Computed values

## Ca3ZnN2O (P4/mmm)
TM results
unit-cell volume (Z = 1): 107.2 Å³

## Al3GaN2PAs (Cm)
HSE06 results
volume of the unit cell: 246.0 Å³
number of atoms in the cell: 16
volume per atom: 15.37 Å³